MPB, on r2SCAN with the gap of HSE06 predicts that monoclinic YSb₃Se₆ in P2₁/c (gap: HSE06, wavelength: 1310, height: 262) has a min. pitch of two adjacent waveguides operating at 1310 nm of 928 nm.